With r2SCAN+rVV10, we obtain for intermetallic La₅Sn₃ (space group P6₃/mcm) a unit cell volume of 547.4 Å³, a number of atoms in the cell of 16 and a volume per atom of 34.21 Å³.